According to r2SCAN, Mg2LiSi (F-43m) has a net magnetization of 0.00 Bohr magnetons per atom.
According to r2SCAN, Bi3Cd4Cs (P4/mmm) has a density ρ of 7.31 g/cm³, a cohesive energy Ec of 1.67 eV per atom and a density of states at the Fermi level of 0.10 per eV per atom.